Calculated properties

F-43m GaN(110) on I41/amd TiO2(101) by r²SCAN+rVV10 with HSE06 band edges → hole barrier from the film into the substrate 1.71 eV, electron barrier from the substrate into the film 1.12 eV [experimental value: the interface of GaN with TiO2: valence band offset 0.09 eV (GaN's edge is the higher, oxidised Ti film, XPS), conduction band offset 0.34 eV (GaN's edge is the higher, oxidised Ti film, XPS)]
NbPdP (space group Pnma) by DFT-r2SCAN → principal EFG component Vzz at the Nb site -3.29 ×10²¹ V/m², electric field gradient asymmetry η at the niobium nucleus 0.34, Nb quadrupolar coupling constant CQ (absolute value) 25.4 MHz, maximum niobium nuclear quadrupole resonance (NQR) frequency 4.20 MHz, principal EFG component Vzz at the P site 2.87 ×10²¹ V/m², electric field gradient asymmetry η at the phosphorus nucleus 0.17
MgScNO (space group P4/mmm), under uniaxial strain of +2.4% in the [001] direction, other dimensions fixed by SCAN → calculated E_gap 1.26 eV
a-Al0.61Ba0.39O0.998N0.204 by r²SCAN+rVV10 (remark: a learned potential made the glass) → electronic contribution to the dielectric constant 3.30, zero-frequency dielectric constant 12.8
MgNiO3 (space group R-3) by r²SCAN+U → mean Mg on-site force constant 178 N/m, mean Ni on-site force constant 573 N/m, mean O on-site force constant 258 N/m
a-(ZrO2)0.913(Al2O3)0.087 by r²SCAN+rVV10 (remark: a learned potential made the glass; this method failed its lab check; its conductivities tend to be low) → thermal conductivity at 300 K from Allen-Feldman theory 1.04 W/(m K), thermal diffusivity D at T = 300 K 0.416 mm²/s
CeCuOS (space group P4/nmm) by DFT-r2SCAN → number of electrons in occupied 2p states per O atom 4.7, VBM-referenced center of mass of the occupied O 2p partial DOS -4.92 eV, number of electrons in occupied 3p states per S atom 4.9, VBM-referenced center of mass of the occupied S 3p partial DOS -5.15 eV
LiFeO3 (space group R-3), substitutional manganese impurity at the iron site (Mn_Fe), 1 out of 8 by mBEEF (remark: doubtful: it includes the strain energy of another functional's geometry) → substitution energy E_sub -0.98 eV
RbSrCoH6 (space group F-43m) by r²SCAN shifted to the HSE06 gap → photon energy at which the direct absorption coefficient reaches 10 μm⁻¹ 5.89 eV, direct optical absorption coefficient α at λ = 589 nm 0.00 per μm, ideal solar cell efficiency for a 0.5 μm thick absorber with direct absorption only 0.0 %
Sc3Os2IrGe2B(120) surface (space group Amm2) by DFT-r2SCAN → E_surf 2.11 J m⁻²
TaW2Nb (space group F-43m) by DFT-PBEsol (remark: doubtful) → mean Fermi speed 7.075 10⁵ m/s
LaYAl2 (space group Imm2) by DFT-r2SCAN → ε″ (interband, 0.5 eV) 36, ε″ (interband, 0.75 eV) 41, ε″ (interband, 1 eV) 36, ε″ (interband, 1.25 eV) 33, ε″ (interband, 1.5 eV) 28, ε″ (interband, 2 eV) 24